DFT results

r2SCAN+rVV10 gives amorphous Si$_{31}$C$_{53}$O$_{10}$H$_{6}$ (at.%, ρ = 2.655 g/cm³) (remark: a learned potential made the glass) a vibrational entropy (300 K) of 1.137 k_B per atom and a zero-point energy of 129 meV per atom.
r2SCAN+rVV10 gives amorphous In$_{2}$O$_{3}$–ZnO–SnO$_{2}$ (43.9 mol% In$_{2}$O$_{3}$, 43.2 mol% ZnO, 12.9 mol% SnO$_{2}$) (remark: a learned potential made the glass) a vibrational entropy (300 K) of 2.72 k_B per atom and a zero-point energy of 59.7 meV per atom.
r2SCAN+rVV10 predicts that amorphous Si67H33 at 2.074 g/cm³ (remark: a learned potential made the glass) has a vibrational entropy (300 K) of 1.91 k_B per atom and a zero-point energy of 109 meV per atom.
r2SCAN+rVV10 predicts that amorphous (In$_{2}$O$_{3}$)$_{0.307}$(HfO$_{2}$)$_{0.353}$(SnO$_{2}$)$_{0.248}$(WO$_{3}$)$_{0.092}$ (remark: a learned potential made the glass) has a vibrational entropy (300 K) of 2.57 k_B per atom and a zero-point energy of 65.2 meV per atom.
r2SCAN+rVV10 gives amorphous Sb$_{42}$Se$_{58}$ (at.%) (remark: a learned potential made the glass) a vibrational entropy (300 K) of 5.46 k_B per atom and a zero-point energy of 21.5 meV per atom.
r2SCAN gives amorphous Fe$_{70}$Ni$_{5}$B$_{25}$ (at.%) (remark: a learned potential made the glass) a vibrational entropy (300 K) of 2.87 k_B per atom and a zero-point energy of 51.6 meV per atom.
r2SCAN+rVV10 gives amorphous Si$_{0.75}$Al$_{0.16}$B$_{0.09}$O$_{0.66}$N$_{0.81}$ (remark: a learned potential made the glass) a vibrational entropy (300 K) of 1.36 k_B per atom and a zero-point energy of 109 meV per atom.
r2SCAN gives amorphous Fe76Si13B11 (remark: a learned potential made the glass) a vibrational entropy (300 K) of 3.08 k_B per atom and a zero-point energy of 46.4 meV per atom.
r2SCAN+rVV10 predicts that amorphous Sb34Ge29Te37 (remark: a learned potential made the glass) has a vibrational entropy (300 K) of 5.56 k_B per atom and a zero-point energy of 20.4 meV per atom.
r2SCAN+rVV10 gives amorphous Y$_{2}$O$_{3}$–Al$_{2}$O$_{3}$–La$_{2}$O$_{3}$ (79 mol% Y$_{2}$O$_{3}$, 16 mol% Al$_{2}$O$_{3}$, 5 mol% La$_{2}$O$_{3}$) (remark: a learned potential made the glass) a vibrational entropy (300 K) of 2.49 k_B per atom and a zero-point energy of 63.0 meV per atom.
r2SCAN+rVV10 predicts that amorphous As$_{39}$Se$_{21}$S$_{40}$ (at.%) (remark: a learned potential made the glass) has a vibrational entropy (300 K) of 4.41 k_B per atom and a zero-point energy of 33.5 meV per atom.
r2SCAN+rVV10 gives amorphous (Al$_{2}$O$_{3}$)$_{0.26}$(P$_{2}$O$_{5}$)$_{0.187}$(SiO$_{2}$)$_{0.374}$(B$_{2}$O$_{3}$)$_{0.179}$ (remark: a learned potential made the glass) a vibrational entropy (300 K) of 1.70 k_B per atom and a zero-point energy of 107 meV per atom.
r2SCAN+rVV10 predicts that amorphous In$_{11}$Se$_{89}$ (at.%) (remark: a learned potential made the glass) has a vibrational entropy (300 K) of 5.35 k_B per atom and a zero-point energy of 23.6 meV per atom.
r2SCAN+rVV10 predicts that amorphous (SnO$_{2}$)$_{0.81}$(Al$_{2}$O$_{3}$)$_{0.107}$(In$_{2}$O$_{3}$)$_{0.083}$ (remark: a learned potential made the glass) has a vibrational entropy (300 K) of 2.26 k_B per atom and a zero-point energy of 71.4 meV per atom.
r2SCAN+rVV10 gives amorphous (B$_{2}$O$_{3}$)$_{0.527}$(CaO)$_{0.321}$(SiO$_{2}$)$_{0.153}$ (remark: a learned potential made the glass) a vibrational entropy (300 K) of 1.70 k_B per atom and a zero-point energy of 115 meV per atom.
r2SCAN+rVV10 predicts that amorphous ZnO–Ga$_{2}$O$_{3}$ (88.3 mol% ZnO, 11.7 mol% Ga$_{2}$O$_{3}$) (remark: a learned potential made the glass) has a vibrational entropy (300 K) of 2.78 k_B per atom and a zero-point energy of 60.6 meV per atom.
r2SCAN gives amorphous W$_{40}$Ni$_{25}$Si$_{10}$P$_{25}$ (at.%) (remark: a learned potential made the glass) a vibrational entropy (300 K) of 3.58 k_B per atom and a zero-point energy of 39.9 meV per atom.
r2SCAN+rVV10 gives amorphous (La$_{2}$O$_{3}$)$_{0.397}$(Nb$_{2}$O$_{5}$)$_{0.19}$(ZrO$_{2}$)$_{0.333}$(HfO$_{2}$)$_{0.079}$ (remark: a learned potential made the glass) a vibrational entropy (300 K) of 2.71 k_B per atom and a zero-point energy of 60.9 meV per atom.
r2SCAN+rVV10 gives amorphous SnO$_{2}$–Al$_{2}$O$_{3}$–In$_{2}$O$_{3}$–ZnO (84.9 mol% SnO$_{2}$, 3.8 mol% Al$_{2}$O$_{3}$, 3.8 mol% In$_{2}$O$_{3}$, 7.5 mol% ZnO) (remark: a learned potential made the glass) a vibrational entropy (300 K) of 2.35 k_B per atom and a zero-point energy of 69.3 meV per atom.
r2SCAN+rVV10 predicts that amorphous (Ta$_{2}$O$_{5}$)$_{0.54}$(Lu$_{2}$O$_{3}$)$_{0.35}$(Al$_{2}$O$_{3}$)$_{0.11}$ (remark: a learned potential made the glass) has a vibrational entropy (300 K) of 2.48 k_B per atom and a zero-point energy of 70.0 meV per atom.
r2SCAN+rVV10 predicts that amorphous (ZnO)$_{0.494}$(Ga$_{2}$O$_{3}$)$_{0.176}$(SnO$_{2}$)$_{0.329}$ (remark: a learned potential made the glass) has a vibrational entropy (300 K) of 2.53 k_B per atom and a zero-point energy of 65.5 meV per atom.
r2SCAN predicts that amorphous W$_{56}$Cu$_{39}$P$_{5}$ (at.%) (remark: a learned potential made the glass; some cells are partly ordered) has a vibrational entropy (300 K) of 4.31 k_B per atom and a zero-point energy of 29.1 meV per atom.
r2SCAN+rVV10 gives amorphous In71W16Zn13 oxide (remark: a learned potential made the glass) a vibrational entropy (300 K) of 2.71 k_B per atom and a zero-point energy of 63.0 meV per atom.
r2SCAN+rVV10 gives amorphous Si$_{91}$O$_{9}$ (at.%, ρ = 2.335 g/cm³) (remark: a learned potential made the glass) a vibrational entropy (300 K) of 2.42 k_B per atom and a zero-point energy of 63.1 meV per atom.
r2SCAN+rVV10 gives amorphous Si$_{0.64}$Al$_{0.36}$O$_{0.64}$N$_{0.79}$ (remark: a learned potential made the glass) a vibrational entropy (300 K) of 1.40 k_B per atom and a zero-point energy of 104 meV per atom.
r2SCAN+rVV10 predicts that amorphous In$_{2}$O$_{3}$–SiO$_{2}$ (83.5 mol% In$_{2}$O$_{3}$, 16.5 mol% SiO$_{2}$) (remark: a learned potential made the glass) has a vibrational entropy (300 K) of 2.63 k_B per atom and a zero-point energy of 64.1 meV per atom.
r2SCAN+rVV10 predicts that amorphous Al$_{2}$O$_{3}$–TiO$_{2}$ (75.4 mol% Al$_{2}$O$_{3}$, 24.6 mol% TiO$_{2}$) (remark: a learned potential made the glass) has a vibrational entropy (300 K) of 1.60 k_B per atom and a zero-point energy of 89.0 meV per atom.
r2SCAN+rVV10 gives amorphous Ge32Sb29Te29Se10 (remark: a learned potential made the glass) a vibrational entropy (300 K) of 5.42 k_B per atom and a zero-point energy of 21.5 meV per atom.
r2SCAN+rVV10 predicts that amorphous (Al$_{2}$O$_{3}$)$_{0.476}$(SiO$_{2}$)$_{0.387}$(Li$_{2}$O)$_{0.137}$ (remark: a learned potential made the glass) has a vibrational entropy (300 K) of 1.67 k_B per atom and a zero-point energy of 92.9 meV per atom.
r2SCAN+rVV10 predicts that amorphous Si$_{82}$H$_{18}$ (ρ = 2.341 g/cm³) (remark: a learned potential made the glass) has a vibrational entropy (300 K) of 2.19 k_B per atom and a zero-point energy of 86.2 meV per atom.
r2SCAN+rVV10 predicts that amorphous Ge38Sb23Se39 (remark: a learned potential made the glass) has a vibrational entropy (300 K) of 4.96 k_B per atom and a zero-point energy of 25.5 meV per atom.
r2SCAN+rVV10 predicts that amorphous (SnO$_{2}$)$_{0.52}$(ZnO)$_{0.35}$(WO$_{3}$)$_{0.13}$ (remark: a learned potential made the glass) has a vibrational entropy (300 K) of 2.51 k_B per atom and a zero-point energy of 67.1 meV per atom.